First-principles data

AlBNP in P3m1 by DFT-PBEsol → unit cell volume (4 atoms) 45.71 Å³
Au in Im-3m by PET-OMAD-S (machine-learned potential) → unit cell volume (2 atoms) 33.96 Å³
Li$_3$Pd$_4$Al in Im$\bar{3}$m, cubic by DFT-PBEsol → unit cell volume 206.6 Å³, number of atoms in the cell 16
CuAl in Pnma by DFT (r2SCAN) → unit cell volume 106.1 Å³, number of atoms in the cell 8